monoclinic H5Li3N2 in C2; HSE06; unit-cell volume (20 atoms): 169.0 Å³
orthorhombic In2N6Sc3Y in Amm2; PET-OMAD-S (machine-learned potential); unit-cell volume: 293.0 Å³; number of atoms in the cell: 24; volume per atom: 12.21 Å³
orthorhombic AsCa2Pd in Cmcm; r2SCAN; unit-cell volume: 423.4 Å³; number of formula units Z: 4; volume per atom: 26.46 Å³
triclinic CoNiRu2Si4Sr4 in P1; r2SCAN; unit-cell volume: 579.9 Å³; number of formula units Z: 2; volume per atom: 24.16 Å³
trigonal Pt2S3Se3Zr in P3m1; optB88-vdW; unit-cell volume: 199.1 Å³; number of formula units Z: 1
MgLi2O2 in P-3m1; LDA; unit-cell volume (Z = 1): 40.95 Å³
cubic CInZr3 in Pm-3m; HSE03; unit-cell volume: 94.40 Å³; number of atoms in the cell: 5
tetragonal ordered Mg0.5Hg0.5S in I-42d; r2SCAN; unit-cell volume: 387.8 Å³; number of atoms in the cell: 16
rutile O2Ti in P4_2/mnm; PW91; unit-cell volume: 63.82 Å³; number of formula units Z: 2
orthorhombic Al3Ru2Ta3 in Pmm2; PBE; unit-cell volume (Z = 1): 126.8 Å³
hexagonal HSY in P-6m2; LDA; unit-cell volume (3 atoms): 42.73 Å³
zinc-blende CdTe in F-43m; Stillinger-Weber (force field); unit-cell volume (8 atoms): 271.8 Å³
IrRh2Al4 in Cmmm; OFR2; unit-cell volume (Z = 2): 204.7 Å³
Ti8Mo2NiPt in I4/mmm; BEEF-vdW; unit-cell volume: 381.2 Å³; number of atoms in the cell: 24
NaCdGeAs2 in P-1; r2SCAN; unit-cell volume: 492.0 Å³; number of formula units Z: 4
rhombohedral Cd2O7Zn5 in R3m; r2SCAN; unit-cell volume (hexagonal axes): 543.4 Å³; number of atoms in the cell: 42
CaMg2S3 in P-3m1; r2SCAN; unit-cell volume: 115.9 Å³; number of atoms in the cell: 6
Ba2ZrTiO6 in Amm2; RPBE; unit-cell volume: 290.4 Å³; number of atoms in the cell: 20; volume per atom: 14.52 Å³
triclinic Pt2Sn3Y2 in P-1; r2SCAN; unit-cell volume (7 atoms): 157.3 Å³
cubic CsF3Mn in Pm-3m; PBE+U; unit-cell volume (Z = 1): 84.47 Å³
D019 SnV3; r2SCAN; unit-cell volume (Z = 2): 123.2 Å³
orthorhombic Li8P2Se in Immm; HSE06; unit-cell volume (22 atoms): 313.9 Å³; volume per atom: 14.27 Å³
A15 Nb3Pb in Pm-3n; PET-MAD-S 1.6 (machine-learned potential); unit-cell volume (8 atoms): 154.1 Å³
tetragonal GaMn4 in I4/m; PBEsol; unit-cell volume: 110.3 Å³; number of atoms in the cell: 10; volume per atom: 11.03 Å³
YPd2P2 in P4/mmm; r2SCAN; unit-cell volume (5 atoms): 82.93 Å³
hexagonal CdS in P6_3mc; r2SCAN; unit-cell volume (16 atoms): 407.3 Å³
tetragonal AuLaSb2 in P4/nmm; PBE+D3; unit-cell volume: 202.8 Å³; number of formula units Z: 2; volume per atom: 25.35 Å³
CdHg2SeTe2 in P3m1; Stillinger-Weber (force field); unit-cell volume: 190.0 Å³; number of formula units Z: 1
rhombohedral GeS4Sb2 in R3m; rev-vdW-DF2; unit-cell volume (hexagonal axes): 487.6 Å³; number of atoms in the cell: 21
cubic BePS4Y3 in P-43m; PET-MAD-S 1.6 (machine-learned potential); unit-cell volume (Z = 1): 204.4 Å³; volume per atom: 22.71 Å³
Li2Nb4O11 in C2/m; r2SCAN+rVV10; unit-cell volume: 463.1 Å³; number of atoms in the cell: 34
orthorhombic CSi in Imm2; HISS; unit-cell volume: 127.8 Å³; number of formula units Z: 6